Calculated properties

compound & space group & functional & elastic modulus C$_{33}$ [GPa] & elastic modulus C$_{44}$ [GPa] & VRH Poisson's ratio & longitudinal acoustic velocity (polycrystalline average) [km s⁻¹] & polycrystalline transverse sound velocity [km s⁻¹] & Debye temperature Θ$_D$ from the average sound velocity [K] \\
\hline
SnY$_3$Mg$_2$ & P$\bar{3}$m1, #164 & DFT-r2SCAN & 120.0 & 26.85 & 0.259 & 4.572 & 2.608 & 288.7 \\